Computed values

DFT-r2SCAN run on Cs₃HSe₂O₈ (space group P2₁/m) finished: average Bader charge of Cs = 0.91 e, average Bader charge of H = 0.64 e, average Bader charge of Se = 2.92 e, average Bader charge of O = -1.15 e